- Cu (space group Fm-3m, cubic): r2SCAN meta-GGA unit-cell volume (4 atoms) 45.72 Å³